Computed values

Crystal & Space group & Case & Functional & Remark & Result \\
\hline
BeZnSn$_2$As$_4$ & I$\bar{4}$2m, tetragonal & - & r2SCAN meta-GGA & - & ΔE$_{hull}$ 4 meV/atom; E$_{coh}$ 3.16 eV atom⁻¹; mass density 5.35 g cm⁻³; energy of formation including the spin-orbit interaction -0.252 eV atom⁻¹ \\
MgIn$_2$ & Cmcm, orthorhombic & - & r2SCAN meta-GGA & - & interband contribution to ε$_2$ at 3 eV 3.6; interband contribution to ε$_2$ at 5 eV 0.86 \\
RbK2TiBr6 & P1 & - & r2SCAN+U+rVV10 & - & effective DOS N$_v$ (T = 300 K) 6.1e+20 cm⁻³; valence-band separation E$_{v1}$ − E$_{v2}$ within the VBM spin channel 1.04 eV; separation of the valence-band edges of the two spin channels 1.11 eV \\
C10H12N2O4Zn & P2/c & electrons & r2SCAN + spin-orbit coupling & The electrons are so heavy that they may hop rather than move in bands, which the calculation assumes & S at carrier concentration 1e+18 cm⁻³ and T = 600 K -750 uV/K; S at carrier concentration 1e+19 cm⁻³ and T = 600 K -552 uV/K; S at carrier concentration 1e+20 cm⁻³ and T = 600 K -353 uV/K; S at carrier concentration 1e+21 cm⁻³ and T = 600 K -151 uV/K \\